First-principles data

## scheelite-type CaSeO4
r2SCAN results
magnetic moment: 0.00 μB/formula unit

## NiAu2Zn in P4/mmm
r2SCAN results
magnetic moment: 0.00 μB/formula unit

## NiFeB2 in P21/m, #11
r2SCAN results
magnetic moment: 0.00 μB/formula unit

## Ti2BiKO6 in Pmm2, #25
r²SCAN+U results
magnetic moment: 0.00 μB/formula unit

## gamma-FeSi2
r2SCAN results
magnetic moment: 0.00 μB/formula unit

## ReCd15O8Te8 in C2, #5
r2SCAN results
remark: the magnetic order is undecided
magnetic moment: 1.98 μB/formula unit

## NpBaLi2F8 in C2, #5
r2SCAN results
magnetic moment: 3.0 μB/formula unit

## LaRhN in P42/mmc
r2SCAN results
magnetic moment: 0.00 μB/formula unit

## EuBa2SbO6 in I4/m, #87
r²SCAN+rVV10 results
magnetic moment: 6.0 μB/formula unit

## LaSbF8 in P-1, #2
r2SCAN results
magnetic moment: 0.00 μB/formula unit

## CoCu in P-6m2
RPBE results
magnetic moment: 1.61 μB/formula unit

## MoCoMn3Ge3 in P6322, #182
PBEsol results
remark: another spin order may be lower
magnetic moment: 10.43 μB/formula unit

## AlCuS2 in R-3m, #166
HSE06 results
magnetic moment: 0.00 μB/formula unit

## LiCr2Te4 in C2/m
r2SCAN results
magnetic moment: 5.49 μB/formula unit

## Fe4CoZnO8 in R3m, #160
r2SCAN results
remark: the magnetic order is undecided
magnetic moment: 13.00 μB/formula unit

## RhNi4Cr in P-1, #2
r2SCAN results
magnetic moment: 0.00 μB/formula unit